Q: What does HSE06 hybrid DFT give for CdSe (cadmium selenide) [Fm3̄m] (+1.5% [001] uniaxial strain, lateral dimensions fixed) (remark: doubtful)?
A: The calculated Eg^dir is 1.644 eV.
In the lab, unstrained CdSe (α, P63mc) shows a band gap of 1.74 eV (298 K).

Q: What does r²SCAN+rVV10 give for Ba₂AgSb [Amm2]?
A: The ρλ product along the least favorable axis is 570 ×10⁻¹⁶ Ω m².

Q: What does r2SCAN meta-GGA give for LaNi₅Ge₃ [Cmcm]?
A: The V/N is 14.8 Å³/atom.

Task: estimate the the study of a defect (r²SCAN, against HSE06's band edges, with one trapped carrier's self-interaction removed) result for the Ca_Sc defect in Sc₁₁Nb₃O₂₄ [P1].
Answer: E_f(defect) at EF = (EV + EC)/2 for the most favorable chemical potentials 0.74 eV

Q: What does r2SCAN meta-GGA give for 121Sb Mössbauer spectroscopy of USbS [P4/nmm]?
A: The Sb isomer shift relative to InSb is -0.67 mm/s, the Mössbauer quadrupole coupling of antimony is 16.17 mm/s, the electric field gradient (EFG) Vzz at antimony nuclei is -36.9 ×10²¹ V/m² and the (Vxx − Vyy)/Vzz at the Sb site is 0.00.

Q: What does r2SCAN meta-GGA give for Ca₆Sn₂Ge [P6̄2m]?
A: The shear modulus μ is 26.1 GPa, the Young's modulus is 63.6 GPa, the Poisson ratio is 0.22, the density ρ is 3.30 g/cm3, the bulk modulus under hydrostatic loading is 37.7 GPa and the elastic anisotropy index Aᵁ is 0.11.

Task: estimate the r2SCAN meta-GGA result for half-Heusler TiIrSb.
Answer: maximum longitudinal piezoelectric stress coefficient 1.12 C/m², maximum longitudinal piezoelectric strain constant 7.3 pC/N, maximum piezoelectric strain constant in shear 12.7 pC/N, abs(dh) 0.0 pC/N, maximum longitudinal piezoelectric voltage coefficient 32.2 mV m/N and maximum thickness-mode electromechanical coupling coefficient k_t² 2.1 %

Q: What does r2SCAN meta-GGA give for PtAgZn6 [P-6m2]?
A: The Fermi-level DOS projected onto Pt 5d orbitals (per eV per Pt atom) is 0.24, the Fermi-level DOS projected onto Ag 4d orbitals (per eV per Ag atom) is 0.040 and the Fermi-level DOS projected onto Zn 3d orbitals (per eV per Zn atom) is 0.007.

Task: estimate the r²SCAN+rVV10 result for TlSbO3 [P6322].
Answer: electric field gradient (EFG) Vzz at thallium nuclei -11.3 ×10²¹ V/m², (Vxx − Vyy)/Vzz at the Tl site 0.00, electric field gradient (EFG) Vzz at oxygen nuclei -8.94 ×10²¹ V/m², (Vxx − Vyy)/Vzz at the O site 0.77, O quadrupolar coupling magnitude 5.53 MHz and O NQR frequency ν_NQR (highest line) 1.52 MHz

Q: What does r²SCAN+D3(BJ) give for SnPt₂S₄Se₂ [P3m1]?
A: The V/N is 20.9 Å³/atom.

Task: estimate the r²SCAN+U result for NiTi₄O₄(PO₄)₄ [P2₁/c].
Answer: density of states effective mass for electrons 9.0 m_0, conduction band effective density of states Nc at 300 K 6.8e+20 per cm³, energy difference from the first conduction band to the next with the same spin 0.00 eV, energy distance to the bottom of the conduction band of opposite spin 2.35 eV, mh 3.6 m_0 and valence band DOS mass 2.2 m_0

Q: What does r2SCAN meta-GGA give for MnPt₃Ga [C2/c]?
A: The bandgap calculated with spin–orbit coupling (SOC) is 0.00 eV.

Q: What does r2SCAN meta-GGA give for Sc₄PdAu₂Zn [R3̄m]?
A: The L* is 68, the CIELAB red-green coordinate a* is 9, the CIELAB b* is 9 and the CIE 1976 a,b chroma is 13.

Q: What does r²SCAN+rVV10 give for Rb₂NaAlCl₆ [Fm3̄m]?
A: The Rb 4p electron count per atom (filled states) is 6.0, the occupied Rb 4p band center relative to the valence band maximum is -8.62 eV, the Al 3p electron count per atom (filled states) is 1.6, the Cl 3p electron count per atom (filled states) is 5.6 and the occupied Cl 3p band center relative to the valence band maximum is -1.46 eV.

Task: estimate the PET-OMat-S (machine-learned potential) result for HfTiInGa [P4mm].
Answer: VRH shear modulus G 50.97 GPa, VRH-averaged elastic modulus E 130.8 GPa, C11 174.4 GPa, C12 69.02 GPa, C13 63.24 GPa and C33 164.2 GPa

Q: What does r2SCAN meta-GGA give for CaNiSiGe₂ (100) [I4mm] (film 6.3 angstroms in thickness)?
A: The work function Φ is 4.16 eV.

Task: estimate the r²SCAN+rVV10 result for the (01-1) surface of C24H24Cl6Cu2N4O8 [P-1] (ending in Cl over HCl, Cl, half a plane of C2H2, CH2 and H).
Answer: μ_loc (topmost Cu atoms) 0.67 μB

Task: estimate the r²SCAN + spin-orbit coupling result for V2MoO8 [Cmm2] (remark: The undoped crystal's own electrons and holes change the coefficient by 10 μV/K or more up to 10¹⁸ per cm³ at 900 K, and the second set's often at heavier doping and lower temperature too. Those values hang on the gap, and on giving electrons and holes the same relaxation time. r2SCAN usually makes a gap too narrow. HSE06 gives these bands a gap of 2.12 eV).
Answer: undoped electrical conductivity over relaxation time along the a axis at 600 K 0.00026 ×10¹⁸ per Ω m s, undoped electrical conductivity over relaxation time along the a axis at 900 K 0.019 ×10¹⁸ per Ω m s, intrinsic b-axis conductivity per unit relaxation time (σb/τ) at T = 600 K 2e-05 ×10¹⁸ per Ω m s, intrinsic b-axis conductivity per unit relaxation time (σb/τ) at T = 900 K 0.00093 ×10¹⁸ per Ω m s, intrinsic c-axis conductivity normalised by the relaxation time τ at 600 K 0.00014 ×10¹⁸ per Ω m s and intrinsic c-axis conductivity normalised by the relaxation time τ at 900 K 0.0099 ×10¹⁸ per Ω m s

Task: estimate the r²SCAN shifted to the HSE06 gap result for CaGa₂As₂ [P6₃/mmc].
Answer: static index of refraction (electronic only) 3.39, electronic dielectric constant 11.5, RI at 589 nm 3.97, Δn(λ → ∞) 0.147, Δn(589 nm) 0.014 and optical absorption edge at 1 μm⁻¹ (direct transitions only) 1.09 eV

Task: estimate the r2SCAN meta-GGA result for Ag₄HgGe₂S₇ [Cc] (remark: signs depend on the cell's orientation).
Answer: linear electro-optic coefficient r33 12.2 pm/V, linear electro-optic coefficient r21 4.56 pm/V, linear electro-optic coefficient r62 3.93 pm/V, linear electro-optic coefficient r51 -3.20 pm/V, linear electro-optic coefficient r13 -2.75 pm/V and linear electro-optic coefficient r23 1.98 pm/V

Task: estimate the PET-OMAD-S (machine-learned potential) result for PbZn₃Se₃Te [Pmm2].
Answer: lowest ω_opt(Γ) (< 0 if imaginary) 28.09 cm^-1

Task: estimate the r2SCAN meta-GGA result for 9R-barium ruthenate.
Answer: Ba 5p electron count per atom (filled states) 5.9, occupied Ba 5p band center relative to the valence band maximum -12.33 eV, Ru 4d electron count per atom (filled states) 5.9, occupied Ru 4d band center relative to the valence band maximum -3.82 eV, O 2p electron count per atom (filled states) 4.9 and occupied O 2p band center relative to the valence band maximum -4.05 eV

Task: estimate the r2SCAN meta-GGA result for Ag₂AuZn₄ [Cmmm].
Answer: shear modulus μ 34.9 GPa, Young's modulus 94.0 GPa, Poisson ratio 0.35, density ρ 9.63 g/cm3, bulk modulus under hydrostatic loading 102 GPa and elastic anisotropy index Aᵁ 1.2

Q: What does r2SCAN meta-GGA give for CdSnSb₂ [I4̄2d]?
A: The heat of formation is -0.09 eV/atom.

Q: What does r²SCAN+rVV10 give for Fm-3m HfC(100) on Fm-3m ScN(100)?
A: The closest atomic contact across the interface is 2.26 Å and the interface dipole potential step ΔV is 0.74 eV.

Task: estimate the r²SCAN+rVV10 result for I4/mcm FeSn₂(101) on a P6₃/mmc Be(101̄1) substrate.
Answer: ideal work of separation 1.78 J/m2, closest atomic contact across the interface 2.28 Å and work function difference (FeSn₂ minus Be) -0.873 eV

Task: estimate the r2SCAN meta-GGA result for BaB₂O₄ (barium borate) [Pbcn].
Answer: Ba 5p electron count per atom (filled states) 5.9, occupied Ba 5p band center relative to the valence band maximum -9.82 eV, B 2p electron count per atom (filled states) 1.1, occupied B 2p band center relative to the valence band maximum -4.62 eV, O 2p electron count per atom (filled states) 5.0 and occupied O 2p band center relative to the valence band maximum -2.60 eV

Q: What does HSE06 hybrid DFT give for InAl3N4 [P3m1]?
A: The calculated E_gap is 2.58 eV.

Task: estimate the r²SCAN + spin-orbit coupling result for hole carriers in ZrTi₂Ni₄As₄ [Pm] (remark: The undoped crystal's own electrons and holes change the coefficient by 10 μV/K or more up to 10²¹ per cm³ at 300 K, up to 10²¹ at 600 K and up to 10²¹ at 900 K, and the second set's often at heavier doping and lower temperature too. Those values, of which some even have their sign reversed, hang on the overlap, and on giving electrons and holes the same relaxation time. r2SCAN can close a real gap. HSE06 gives these bands no gap).
Answer: maximum S²σ/τ at 300 K 1.7 ×10¹⁰ W/(m K² s), maximum S²σ/τ at 600 K 1.5 ×10¹⁰ W/(m K² s) and maximum S²σ/τ at 900 K 0.60 ×10¹⁰ W/(m K² s)

Task: estimate the r2SCAN meta-GGA result for Mo4Cr2Al3C3 [C2/c].
Answer: mean Mo Bader volume 15.6 Å³, mean Cr Bader volume 11.2 Å³, mean Al Bader volume 13.4 Å³ and mean C Bader volume 9.3 Å³

Q: What does r²SCAN+rVV10 give for BaSr₂MnS₄ [Cmcm]?
A: The Pugh ratio (K/G) is 1.95, the longitudinal speed of sound is 4.68 km s⁻¹, the S-wave velocity VS is 2.58 km s⁻¹, the mean sound velocity vm is 2.87 km s⁻¹, the TD is 286 K and the minimum phonon thermal conductivity is 0.61 W/(m K).

Task: estimate the SOGGA result for Ir₄Sb₄TeSe₃ [R3].
Answer: heat of formation -0.46 eV/atom